Formula & Space group & Theory & Magnetic moment [μ_B/atom] \\
\hline
Ca1 I2 Na2 Te1 & I4/mmm, No. 139 & r2SCAN+rVV10 & 0.00 \\